Simulation summary

compound  symmetry  theory  result
SnHfO4  C2/c  r²SCAN+SOC  cell volume 271.7 Å³; number of formula units Z 4
Pt2TaSSe5  P3m1  HSE06+D3(BJ)  unit cell volume (9 atoms) 177.0 Å³
Sn2Pb3MgSe6  P3m1  PET-OMAD-S (machine-learned potential)  unit cell volume (12 atoms) 316.1 Å³
In2Al5As4Bi3  R3m  r2SCAN  cell volume (hexagonal axes) 1185 Å³; number of atoms in the cell 42
Al2InSb3  I-4m2  LDA  unit cell volume 364.0 Å³; number of atoms in the cell 12
Be3ZnSe4  R3m  r2SCAN  conventional cell volume (hexagonal axes) 445.4 Å³; number of atoms in the cell 24
Re2BiKO6  Pmn21  r²SCAN+rVV10  unit cell volume (Z = 2) 251.2 Å³; volume per atom 12.56 Å³
ordered InP0.6Sb0.4  Imm2  r2SCAN  volume of the unit cell (20 atoms) 583.8 Å³
Rh2NiPtGe2  P-4m2  vdW-DF2  unit cell volume (6 atoms) 102.1 Å³; volume per atom 17.02 Å³
CoFeSrP2  I-4m2  HSE12s  conventional cell volume (10 atoms) 158.6 Å³
10H-SiC  P3m1  PBEsol  volume of the conventional unit cell (20 atoms) 206.6 Å³
Zn2PtY3  P-3m1  PET-OMat-S (machine-learned potential)  unit cell volume 133.3 Å³; number of formula units Z 1
AuS2Br  C2/m  r²SCAN+rVV10  conventional cell volume 184.9 Å³; number of formula units Z 2
RhYTe  F-43m  r2SCAN  volume of the conventional unit cell 275.1 Å³; number of atoms in the cell 12
WSi  P213  HSE06  cell volume V 114.1 Å³; number of atoms in the cell 8
HoFeSi  P4/nmm  r2SCAN  unit cell volume 108.1 Å³; number of formula units Z 2